{"formula": "InSn4As5", "sg": "R3m", "xc": "r2SCAN+rVV10", "energy above hull [meV/atom]": 106, "cohesive energy [eV/atom]": 3.22, "density [g/cm³]": 4.98, "formation energy with spin-orbit coupling [eV/atom]": -0.039}
{"formula": "tetragonal Cd2SSe", "sg": "I-42d, No. 122", "xc": "r2SCAN+rVV10", "energy above hull [meV/atom]": 4, "cohesive energy [eV/atom]": 2.86, "density [g/cm³]": 5.23}
{"formula": "trigonal Ac2AsClH2", "sg": "P-3m1, No. 164", "xc": "r2SCAN", "energy above hull [meV/atom]": 4, "cohesive energy [eV/atom]": 4.19, "density [g/cm³]": 7.15, "formation energy with spin-orbit coupling [eV/atom]": -1.535}
{"formula": "trigonal MgO6TeV", "sg": "P-31c, No. 163", "xc": "r2SCAN", "energy above hull [meV/atom]": 81, "cohesive energy [eV/atom]": 4.88, "density [g/cm³]": 5.00, "formation energy with spin-orbit coupling [eV/atom]": -2.018}
{"formula": "monoclinic Pu2SbSe6Tl3", "sg": "C2/m, No. 12", "xc": "r2SCAN+rVV10", "energy above hull [meV/atom]": 4, "cohesive energy [eV/atom]": 3.84, "density [g/cm³]": 7.99, "formation energy with spin-orbit coupling [eV/atom]": -1.003}
{"formula": "monoclinic F6FeTl3", "sg": "P21/c, No. 14", "xc": "r2SCAN+U", "energy above hull [meV/atom]": 0.0, "density [g/cm³]": 7.19, "formation energy with spin-orbit coupling [eV/atom]": -2.191}
{"formula": "hexagonal Cl8Cs3U", "sg": "P63mc, No. 186", "xc": "r2SCAN+U", "energy above hull [meV/atom]": 21, "density [g/cm³]": 3.69}
{"formula": "C10H10Cl2N2Si", "sg": "P-1", "xc": "r2SCAN+rVV10", "energy above hull [meV/atom]": 249, "cohesive energy [eV/atom]": 4.87, "density [g/cm³]": 1.60}
{"formula": "Li5I4Br", "sg": "P3m1", "xc": "r2SCAN+rVV10", "energy above hull [meV/atom]": 10, "cohesive energy [eV/atom]": 2.97, "density [g/cm³]": 3.38, "formation energy with spin-orbit coupling [eV/atom]": -1.416}
{"formula": "Na2AgInF6", "sg": "R3", "xc": "r2SCAN", "energy above hull [meV/atom]": 22, "cohesive energy [eV/atom]": 3.83, "density [g/cm³]": 4.37}
{"formula": "triclinic La5MgO16Re3", "sg": "P-1, No. 2", "xc": "r2SCAN", "energy above hull [meV/atom]": 9, "cohesive energy [eV/atom]": 6.50, "density [g/cm³]": 7.91, "formation energy with spin-orbit coupling [eV/atom]": -2.919}
{"formula": "monoclinic Bi4I2O5", "sg": "P21, No. 4", "xc": "r2SCAN", "energy above hull [meV/atom]": 0.0, "cohesive energy [eV/atom]": 3.55, "density [g/cm³]": 7.97, "formation energy with spin-orbit coupling [eV/atom]": -1.036}
{"formula": "monoclinic Ba2CePaSb4", "sg": "P2/m, No. 10", "xc": "r2SCAN+rVV10", "energy above hull [meV/atom]": 3, "cohesive energy [eV/atom]": 4.50, "density [g/cm³]": 6.40, "formation energy with spin-orbit coupling [eV/atom]": -1.157}
{"formula": "Ruddlesden–Popper antiperovskite Br3Li7O2", "xc": "r2SCAN", "energy above hull [meV/atom]": 23, "cohesive energy [eV/atom]": 3.57, "density [g/cm³]": 3.18}
{"formula": "cubic H6K2Si", "xc": "r2SCAN", "energy above hull [meV/atom]": 0.0, "cohesive energy [eV/atom]": 2.52, "density [g/cm³]": 1.60}
{"formula": "monoclinic Ca4PbS5", "sg": "C2/m, No. 12", "xc": "r2SCAN", "energy above hull [meV/atom]": 14, "cohesive energy [eV/atom]": 4.68, "density [g/cm³]": 3.67, "formation energy with spin-orbit coupling [eV/atom]": -2.061}
{"formula": "monoclinic Bi2NaNbO6", "sg": "P21/c, No. 14", "xc": "r2SCAN", "energy above hull [meV/atom]": 37, "cohesive energy [eV/atom]": 4.89, "density [g/cm³]": 7.60, "formation energy with spin-orbit coupling [eV/atom]": -1.882}
{"formula": "monoclinic Cl3Si", "sg": "C2/m, No. 12", "xc": "r2SCAN+rVV10", "energy above hull [meV/atom]": 26, "cohesive energy [eV/atom]": 3.57, "density [g/cm³]": 1.98}
{"formula": "monoclinic CuMg2O6W", "sg": "P21/c, No. 14", "xc": "r2SCAN+U", "energy above hull [meV/atom]": 85, "density [g/cm³]": 6.16}
{"formula": "triclinic C10H11N3O5", "sg": "P-1, No. 2", "xc": "r2SCAN+rVV10", "energy above hull [meV/atom]": 273, "cohesive energy [eV/atom]": 4.87, "density [g/cm³]": 1.61}
{"formula": "monoclinic InNaO8W2", "sg": "P2/c, No. 13", "xc": "r2SCAN", "energy above hull [meV/atom]": 0.0, "cohesive energy [eV/atom]": 5.78, "density [g/cm³]": 7.10, "formation energy with spin-orbit coupling [eV/atom]": -2.254, "experiment": "density 7.01 g/cm³ (single crystal)"}
{"formula": "monoclinic BiCl7Tl4", "sg": "C2/m, No. 12", "xc": "r2SCAN+rVV10", "energy above hull [meV/atom]": 64, "cohesive energy [eV/atom]": 2.95, "density [g/cm³]": 5.80, "formation energy with spin-orbit coupling [eV/atom]": -1.098}
{"formula": "trigonal AsCsO6Te", "sg": "P312, No. 149", "xc": "r2SCAN", "energy above hull [meV/atom]": 0.0, "cohesive energy [eV/atom]": 3.94, "density [g/cm³]": 4.75, "formation energy with spin-orbit coupling [eV/atom]": -1.394}
{"formula": "monoclinic C12H12CoN10O2", "sg": "P21/c, No. 14", "xc": "r2SCAN+rVV10", "energy above hull [meV/atom]": 220, "cohesive energy [eV/atom]": 4.94, "density [g/cm³]": 1.82}
{"formula": "trigonal Cl6KPbRh", "sg": "P-31c, No. 163", "xc": "r2SCAN+rVV10", "energy above hull [meV/atom]": 66, "cohesive energy [eV/atom]": 3.33, "density [g/cm³]": 3.66, "formation energy with spin-orbit coupling [eV/atom]": -1.329}
{"formula": "SeF", "sg": "P1", "xc": "r2SCAN+rVV10", "energy above hull [meV/atom]": 40, "cohesive energy [eV/atom]": 2.90, "density [g/cm³]": 4.01}
{"formula": "monoclinic Br6LaRb3", "sg": "P21/c, No. 14", "xc": "r2SCAN+rVV10", "energy above hull [meV/atom]": 47, "cohesive energy [eV/atom]": 3.67, "density [g/cm³]": 3.67}
{"formula": "monoclinic AgNaNpS3", "sg": "P21/m, No. 11", "xc": "r2SCAN", "energy above hull [meV/atom]": 20, "cohesive energy [eV/atom]": 4.22, "density [g/cm³]": 5.38, "formation energy with spin-orbit coupling [eV/atom]": -1.349}
{"formula": "triclinic C12H17N3O7", "sg": "P-1, No. 2", "xc": "r2SCAN+rVV10", "energy above hull [meV/atom]": 173, "cohesive energy [eV/atom]": 4.74, "density [g/cm³]": 1.55}
{"formula": "Rb6ZnFeO5", "sg": "Cm", "xc": "r2SCAN+U", "energy above hull [meV/atom]": 5, "density [g/cm³]": 4.05}
{"formula": "orthorhombic MoO6RbU", "sg": "Imma, No. 74", "xc": "r2SCAN+U", "energy above hull [meV/atom]": 105, "density [g/cm³]": 5.59}
{"formula": "rhombohedral As2Pb2Ra", "sg": "R-3m, No. 166", "xc": "r2SCAN+rVV10", "energy above hull [meV/atom]": 0.0, "cohesive energy [eV/atom]": 3.43, "density [g/cm³]": 8.04, "formation energy with spin-orbit coupling [eV/atom]": -0.595}